Computed values

At the DFT-PBEsol level, Sr2TiRuO6 [Fm-3m] shows a unit cell volume (40 atoms) of 472.9 Å³.
At the DFT (r2SCAN) level, LiBiSCl₂ [Cmcm, #63] shows a unit-cell volume (Z = 4) of 446.6 Å³ and a volume per atom of 22.33 Å³.
At the PET-OMAD-S (machine-learned potential) level, CaV₂O₆ [C2/m, #12] shows a unit cell volume of 266.7 Å³ and a number of atoms in the cell of 18.
According to DFT-PBEsol, ZrAl₃ [R3̄m, #166] has a cell volume (hexagonal axes) of 202.8 Å³, a number of atoms in the cell of 12 and a volume per atom of 16.90 Å³.
According to DFT (r2SCAN), ScAl₂Ge [P4/mmm, #123] has a unit-cell volume of 69.04 Å³ and a number of atoms in the cell of 4.
According to DFT (r2SCAN), CsGeTaS5 [P-1] has a conventional cell volume (Z = 2) of 439.9 Å³.
According to r2SCAN+U, Mg₂₄Zn₄CrV₃O₃₂ [Fmmm, #69] has a unit cell volume (256 atoms) of 2432 Å³ and a volume per atom of 9.500 Å³.
At the hybrid DFT (HSE06) level, BaLaCuO₄ [I4mm, #107] (remark: doubtful: it relaxed to a cell whose proportions differ from the given one's by over 8%) shows a volume of the unit cell of 197.2 Å³ and a number of formula units Z of 2.
According to DFT (r2SCAN), V2MoSi2 [P4/mbm] has a unit cell volume (Z = 2) of 134.0 Å³.
According to DFT (r2SCAN), CoCu₃Sn₄ [P3̄m1, #164] has a conventional cell volume (8 atoms) of 144.3 Å³ and a volume per atom of 18.04 Å³.
According to SCAN, BaTlO₃ [Pm3̄m, #221] has a conventional cell volume of 78.56 Å³, a number of atoms in the cell of 5 and a volume per atom of 15.71 Å³.
At the PET-OMAD-S (machine-learned potential) level, Sc5Al2P7 [C2/m] shows a volume of the conventional unit cell of 493.7 Å³, a number of atoms in the cell of 28 and a volume per atom of 17.63 Å³.
According to DFT (r2SCAN), Hf₂Al₃Ge₂ [C2/m, #12] has a cell volume V of 240.9 Å³, a number of formula units Z of 2 and a volume per atom of 17.21 Å³.
According to hybrid DFT (HSE06), AgAl2O3I [Cm] has a cell volume of 227.6 Å³ and a number of atoms in the cell of 14.
According to r2SCAN+D3(BJ), 1T'-MoTe₂ has a unit cell volume of 308.7 Å³ and a number of atoms in the cell of 12.
At the DFT (r2SCAN) level, RePt₄ [I4/m, #87] shows a unit cell volume (Z = 2) of 150.1 Å³ and a volume per atom of 15.01 Å³.
According to MACE-MPA-0 (machine-learned potential), TaW [Cmmm, #65] has a unit cell volume of 67.95 Å³ and a number of atoms in the cell of 4.
According to HSEsol, CsGaI₄ [Pnma, #62] has a volume of the conventional unit cell (24 atoms) of 1139 Å³.
At the r2SCAN0 level, FrAlO2 [Fd-3m] shows a cell volume V (Z = 8) of 541.5 Å³ and a volume per atom of 16.92 Å³.
According to PBE+U, Li₆NiV₂F₁₈ [C2/m, #12] has a cell volume V (Z = 2) of 639.9 Å³.
At the DFT (r2SCAN) level, ScNi4Si3 [Amm2] shows a unit-cell volume of 1995 Å³, a number of atoms in the cell of 160 and a volume per atom of 12.47 Å³.
At the hybrid DFT (HSE06) level, delafossite AgTaN₂ shows a cell volume (hexagonal axes) of 161.2 Å³ and a number of atoms in the cell of 12.
At the DFT (r2SCAN) level, Rb2LaAgI6 [P-3m1] shows a volume of the conventional unit cell (10 atoms) of 450.5 Å³.
According to DFT-PBEsol, VNbO₄ [Cmmm, #65] has a volume of the unit cell (Z = 2) of 129.2 Å³.